DFT results

- tetragonal lithium neodymium chloride LiNdCl4 (I4_1/a, tetragonal): r2SCAN+rVV10 shear modulus 12 GPa, Young's modulus 33 GPa
- cubic intermetallic TaFeCoZn (F-43m, cubic): r2SCAN meta-GGA log moment slope with log volume 2.28, hydrostatic bulk modulus 167 GPa
- CaY5Bi6 (C2/m): r2SCAN+rVV10 interband ε2 (3 eV) 11, interband ε2 (5 eV) 8.6
- K0.5Na0.5Nb0.25Sb0.75O3/KxNa1−xTaO3 (x = 0.5), coherently strained to (001)-oriented K0.5Na0.5Nb0.25Sb0.75O3: a dielectric-dependent hybrid + spin-orbit coupling hole barrier from the first layer into the second -0.368 eV, calculated first layer's gap 3.968 eV, calculated second layer's gap 4.002 eV